First-principles data

formula, space group, method, volume of the conventional unit cell (hexagonal axes) [Å³], number of atoms in the cell, volume per atom [Å³]
Pb2STe, R3m, DFT-PBE, 494.6, 12, 41.21